1. Fe4GeAs3 (R3), no spin: DFT (r2SCAN) computed VBM–CBM gap 0.00 eV
2. Y₂ScAu₂ (P4/mbm, tetragonal): DFT (r2SCAN) density 8.49 g/cc
3. ZnIn₂SnO₆ (R3, rhombohedral): DFT (PBEsol) elastic constant C13 101.4 GPa, elastic constant C33 206.6 GPa, elastic constant C44 49.31 GPa, Voigt-Reuss-Hill Poisson ratio ν_VRH 0.339, polycrystalline longitudinal sound velocity 5.789 km/s, transverse wave speed c_T in a polycrystalline solid 2.860 km/s
4. CaZnTeSO8 (P3m1): DFT (PBEsol) electron effective mass m* 0.46 m₀
5. Ba₄CaTe₅ (R-3m, rhombohedral), biaxial ε_∥ = +1.5%, (0001) plane: PET-OMat-S (machine-learned potential) volume 42.7 Å^3/atom
6. VRu2Zn (Cmcm): DFT (r2SCAN) 3d orbital population per V atom (occupied states) 3.8, occupied V 3d band center relative to the Fermi level -2.52 eV, 4d orbital population per Ru atom (occupied states) 7.5, occupied Ru 4d band center relative to the Fermi level -2.52 eV, 3d orbital population per Zn atom (occupied states) 9.9, occupied Zn 3d band center relative to the Fermi level -7.04 eV
7. RuCo₃ (P-6m2, hexagonal): DFT (r2SCAN) (remark: doubtful) ΔE_f 0.14 eV per atom
8. NiAgBi₂ (P-3m1, trigonal): DFT-LDA volume 21.5 Å^3/atom